Simulation summary

[PBEsol+DMFT] Ni5PtAl2 (I4/mmm): Sommerfeld constant = 38.328 mJ/(mol K²)
[PBEsol+DMFT] cubic Nb (Fd3̄m): Sommerfeld constant = 2.439 mJ/(mol K²); vs expt.: Nb (Im-3m): Sommerfeld coefficient 7.6 mJ/(mol K²) (low-temperature heat capacity)
[PBEsol+DMFT] hexagonal Y₃RhGa₃Sn₂ (P6̄2m): Sommerfeld constant = 8.199 mJ/(mol K²)
[PBEsol+DMFT] trigonal PdNi₂InSb(112̄0) (P3m1), thickness t = 4.2 Å: Sommerfeld constant = 14.865 mJ/(mol K²)
[PBEsol+DMFT] rhombohedral Co₂Zn₂Ni₃ (R3m): Sommerfeld constant = 88.41 mJ/(mol K²)
[PBEsol+DMFT] monoclinic Co₃Ru₂Cu₂ (C2/m): Sommerfeld constant = 49.462 mJ/(mol K²)
[PBEsol+DMFT] Co2PdNi6 (C2/m): Sommerfeld constant = 252.18 mJ/(mol K²)
[PBEsol+DMFT] tetragonal RuCo₂GeSi₂ (P4mm): Sommerfeld constant = 17.526 mJ/(mol K²)
[PBEsol+DMFT] MgTiPt4Ga2 (Amm2): Sommerfeld constant = 11.120 mJ/(mol K²)
[PBEsol+DMFT] monoclinic IrPd₂NiSi₄ (Pm): Sommerfeld constant = 4.760 mJ/(mol K²)
[PBEsol+DMFT] rhombohedral CoPd₃Ni₃ (R3m): Sommerfeld constant = 114.24 mJ/(mol K²)
[PBEsol+DMFT] monoclinic YScFe₂CGe₂(010) (Cm), thickness t = 5.8 Å: Sommerfeld constant = 25.039 mJ/(mol K²)